First-principles data

calcium gallogermanate (C2) was studied in Slack's formula on r²SCAN's elastic constants, where its lattice thermal conductivity at 300 K by Slack's formula equals 2.01 W/(m K).